Computed values

Task: estimate the r2SCAN+rVV10 result for Rb$_{2}$MgTi$_{5}$O$_{12}$ (Imm2).
Answer: unit cell volume (Z = 2) 549.6 Å³ and volume per atom 13.74 Å³

Q: What does optB88-vdW give for CdTl4Sb4Se (R3m)?
A: The volume of the conventional unit cell (hexagonal axes, 30 atoms) is 1140 Å³ and the volume per atom is 38.00 Å³.

Task: estimate the r2SCAN+rVV10 result for GeOsSe (Pmn2$_{1}$).
Answer: unit cell volume (Z = 2) 103.9 Å³

Q: What does GGA-PBE give for CsBe$_{2}$BO$_{3}$F$_{2}$ (R32)?
A: The volume of the conventional unit cell (hexagonal axes, Z = 3) is 382.6 Å³.

Task: estimate the rev-vdW-DF2 result for SiNCl (Pca2$_{1}$).
Answer: cell volume 211.8 Å³ and number of formula units Z 4

Q: What does SevenNet-l3i5 (machine-learned potential) give for MnVAsSb (P3m1)?
A: The cell volume V (Z = 1) is 74.47 Å³.

Q: What does r²SCAN give for MnBe$_{2}$As$_{2}$ (P$\bar{3}$m1)?
A: The cell volume V is 78.05 Å³ and the number of atoms in the cell is 5.

Q: What does HSE give for TlFeS2 (C2/m) (remark: not the ground state; doubtful: it relaxed to a cell whose proportions differ from the given one's by over 8%)?
A: The conventional cell volume (Z = 4) is 388.2 Å³.

Task: estimate the r2SCAN+rVV10 result for Ba$_{2}$AgScO$_{4}$ (P4/mmm).
Answer: volume of the conventional unit cell 141.1 Å³ and number of atoms in the cell 8

Task: estimate the r²SCAN result for rock-salt hafnium mononitride (Fm$\bar{3}$m).
Answer: volume of the conventional unit cell (8 atoms) 92.95 Å³

Task: estimate the Stillinger-Weber (force field) result for ZnCd$_{4}$Se$_{2}$Te$_{3}$ (Cm).
Answer: unit cell volume (20 atoms) 603.5 Å³ and volume per atom 30.18 Å³

Q: What does GGA-PBEsol give for Ga$_{3}$AsPSb (P1)?
A: The volume of the unit cell (Z = 1) is 141.1 Å³ and the volume per atom is 23.52 Å³.

Q: What does r²SCAN give for ZrMnSn (P4/nmm)?
A: The unit cell volume is 122.7 Å³ and the number of formula units Z is 2.

Task: estimate the PET-OMat-S (machine-learned potential) result for Ga$_{2}$AlNSb$_{2}$ (P3m1).
Answer: conventional cell volume 140.6 Å³ and number of atoms in the cell 6

Task: estimate the PET-MAD-S 1.6+D3(BJ) (machine-learned potential) result for MgZnSi2P4 (I-4).
Answer: cell volume (16 atoms) 314.9 Å³ and volume per atom 19.68 Å³

Task: estimate the r2SCANh result for Ga$_{8}$Nb$_{7}$SbO$_{32}$ (Cm).
Answer: cell volume V (96 atoms) 1183 Å³